Mn₂GaAl (Pmmm, no. 47) by r2SCAN → total spin moment per formula unit 0.00 μB
NbMnSb (F-43m) by r2SCAN → magnetic moment 1.00 μB per formula unit
AgCuHgSnTe4 (I-4) by r2SCAN → magnetic moment per formula unit 0.00 μB
SrB₂O₂F₄ (P2₁/c, no. 14) by PBE → net magnetic moment 0.00 μB per formula unit
LuYO₂(O₂) (P3m1, no. 156) by HSE06 → net moment 0.00 μB/formula unit
CuNi3Sn2S8 (Imm2) by r2SCAN → net moment 1.00 μB/formula unit
Pt₃Ni₂Au (P4/mmm, no. 123) by r2SCAN → net moment 2.91 μB/formula unit
PrNiIn₄ (Cmcm, no. 63) by r2SCAN+rVV10 (remark: 4f moments left out) → net moment 0.00 μB/formula unit
Ti₆Cr₅Al (Immm, no. 71) by PBEsol (remark: another spin order may be lower) → magnetic moment 3.81 μB per formula unit
CoNiSi (P3m1, no. 156) by revTPSS (remark: another spin order may be lower) → M_tot 0.54 μB per formula unit
Ba₄Nb₂O₉ (P-6, no. 174) by r2SCAN → total spin moment per formula unit 0.00 μB
MnCr₄VS₈ (C2/m, no. 12) by r2SCAN → total spin moment 0.00 μB per formula unit
AlTiSe₃ (Pm, no. 6) by r2SCAN+rVV10 (remark: the magnetic order is undecided) → total magnetic moment per formula unit 1.0 μB
LaCo₃Pd₂ (Cmmm, no. 65) by HSE06 (remark: doubtful: the cells may be in different spin or electronic states, so their differences needn't come from the stated change; another spin order may be lower) → magnetic moment 5.67 μB per formula unit
Co₂Pt₃Cu (P4/mmm, no. 123) by r2SCAN → total magnetic moment 5.12 μB/formula unit
MgAl₂Se₂S₂ (R-3m, no. 166) by HSE06+D3 → magnetic moment 0.00 μB/formula unit
Sc₅Sn₄ (Cmce, no. 64) by r2SCAN → magnetic moment 0.00 μB/formula unit
Ba₄CrF₁₀ (P-1, no. 2) by r2SCAN+U (remark: the magnetic order is undecided) → total spin moment per formula unit 4.00 μB
BaMg₂Si₂O₇ (C2/c, no. 15) by HSE06 → net moment 0.00 μB/formula unit
Pu₄MoO₁₀ (R-3m, no. 166) by r2SCAN → net moment per formula unit 0.00 μB
iron triantimonide (Im-3, no. 204) by r2SCAN (remark: other calculations of this phase find no net moment) → magnetic moment 1.00 μB/formula unit
LaBi₂CuO₄Br₂ (Cccm, no. 66) by HSE06 → net moment per formula unit 0.00 μB
Ag₂ZnSb (P2₁/c, no. 14) by r2SCAN+rVV10 → total spin moment 0.00 μB/formula unit
Bi₂(SeO₃)₂(SeO₄) (C2/c, no. 15) by r2SCANh → magnetic moment 0.00 μB/formula unit